Se_Ge in Ge1 Se3 Tl2 (space group No. 2) (under the most favorable growth conditions for the defect) was studied in r2SCAN+rVV10 with HSE06 band edges, where its formation energy for EF in the middle of the band gap equals 0.98 eV.
Ga_Si in β-Si3N4 (under the most favorable growth conditions for the defect) was studied in r2SCAN with HSE06 band edges (remark: further charges may be stable), where its formation energy for EF in the middle of the band gap equals 0.38 eV.
Within r2SCAN with HSE06 band edges, Ga_N in wurtzite GaN (space group No. 186) (under the most favorable growth conditions for the defect) (remark: further charges may be stable) is found to have a formation energy for EF in the middle of the band gap of 5.75 eV.
Within r2SCAN with HSE06 band edges, F on O's site in Zr3GeO8 (space group I-42m) (site 8i at 0.21 0.21 0.41, in the growth that favours it most) (remark: further charges may be stable) is found to have a formation energy for EF in the middle of the band gap of 0.25 eV.
Within r2SCAN+rVV10 with HSE06 band edges, N on Se's site in W3Te2Se4 (space group P-6m2) (site 2g at 0 0 0.41, in the growth that favours it most) is found to have a formation energy for EF in the middle of the band gap of 1.22 eV.
Within r2SCAN+rVV10 with HSE06 band edges, S_N in h-BN (space group No. 194) (under the most favorable growth conditions for the defect) is found to have a formation energy for EF in the middle of the band gap of 2.99 eV.
Co on Cu's site in BaYCuSe3 (space group Cmcm) (in the growth that favours it most) was studied in r2SCAN+rVV10 with HSE06 band edges (remark: further charges may be stable), where its formation energy for EF in the middle of the band gap equals 0.26 eV.
Within r2SCAN with HSE06 band edges, Al vacancy in monoclinic GaAlO3 (space group C2/m) (in the growth that favours it most) is found to have a formation energy for EF in the middle of the band gap of 4.40 eV.